Simulation summary

| compound | functional | n-SBH [eV] |
|---|---|---|
| Na(110) on BN(0001) (layered boron nitride structure) | r2SCAN+rVV10 with HSE06 band edges | 1.83 |